{"compound": "La9Al3N2 (lanthanum aluminum nitride)", "space_group": "P-3m1", "method": "DFT (r2SCAN)", "remark": "the magnetic order is undecided", "magnetic moment [μB per formula unit]": 1.42}
{"compound": "Li3In3GeTe4Se4", "space_group": "P-4", "method": "r2SCAN+rVV10", "magnetic moment [μB per formula unit]": 0.00}